Computed values

Crystal  Space group  System  Theory  Remark  Result
RhSTe  #14  -  r2SCAN  -  states at the Fermi level 0.67 per eV per atom
CsTeO2F  Cm  -  r2SCAN+rVV10  -  energy of formation -1.8 eV/atom
Bi2Na3Sn  #51  -  r2SCAN+rVV10  -  contrast of the reflectance between polarisations at 1064 nm 34 points
PbSn3Te4(110) surface  #65  terminated by half a layer of PbSn, with 2 Te beneath  r2SCAN+rVV10  -  surface energy 0.4 J/m2
BaGa2Se4  Cccm  Se vacancy, site 8l at 0.24 0.91 0  r2SCAN+rVV10 with HSE06 band edges  -  transition level above valence band (-1/-2) 2.74 eV; transition level below conduction band (-1/-2) 0.07 eV
InMg2N4Sb(110) surface  #31  InN-terminated, with MgN beneath, from the bulk band edges  HSE06  -  surface ionization energy 5.6 eV
KO6PuSr2  #14  -  r2SCAN  -  energy above hull 0.0 meV/atom; cohesive energy 5.24 eV/atom; density 5.64 g/cm³; formation energy with spin-orbit coupling -2.831 eV/atom
Nb(110)/Al-terminated γ-LiAlO2-type LiAlO2(101)  -  -  r2SCAN+rVV10 with HSE06 band edges  -  electron barrier 2.70 eV
Lu3O6Sc  #148  at 600 K  r2SCAN  -  median free path (heat carriers) 59 nm; median speed (heat carriers) 2.9 km/s; median lifetime (heat carriers) 19 ps
HfO4Si  -  diffusion of interstitial chlorine, zircon-type, 1+ charge state  r2SCAN  The lowest form's or the saddle's largest moves, in the smaller cell and then in HSE06, add up to over 0.8 Å, so HSE06's value is less sure; this method missed its lab check  migration barrier (along [0 0 1]) 0.27 eV
MoO8RuW  #8  -  PBEsol  -  density of states within about 0.4 eV of the Fermi level 0.251 states/eV per atom
1T-PdSe2  -  -  r2SCAN+rVV10  -  nearest neighbours (Pd–Se) 2.52 Å